[r2SCAN] MgTaRh2 (I4/mmm): resistivity at 300 K = 21.2 μΩ cm
[r2SCAN] rammelsbergite (NiAs2) (Pnnm): unscreened plasma energy of free electrons = 4.14 eV, least unscreened plasma energy over polarisations = 3.75 eV, lowest plasmon = 20.63 eV, sunlight absorbed by an opaque piece = 43 %, daylight through a 10 nm film = 13 %, width of hyperbolic range = 0.00 eV
[r2SCAN] In2TiO3 (Pnma): formation energy = -2.10 eV/atom
[r2SCAN] SrSnHgO2Cl2 (Cm): volume = 21.6 Å³/atom
[HSE06] PbCdI2Br2 (C2/m): calculated least direct gap = 3.70 eV, calculated band gap with spin-orbit coupling = 2.96 eV, calculated least direct gap with spin-orbit coupling = 3.10 eV
[r2SCAN+rVV10] Sr3CaBi2 (Ibam): energy above hull = 66 meV/atom, cohesive energy = 3.11 eV/atom, density = 5.39 g/cm³, formation energy with spin-orbit coupling = -0.900 eV/atom
[r2SCAN] MnFe6Co (R-3m): interband ε2 (0.5 eV) = 55, interband ε2 (0.75 eV) = 50, interband ε2 (1 eV) = 31, interband ε2 (1.25 eV) = 22, interband ε2 (1.5 eV) = 20, interband ε2 (2 eV) = 18
[r2SCAN+D3(BJ)] AlNbO4 (I-4m2), started as I-4m2: volume = 11.3 Å³/atom